Computed values

We ran Buckingham (force field) on tetragonal titanium dioxide in I41/amd and found that its cell volume (12 atoms) is 306.0 Å³.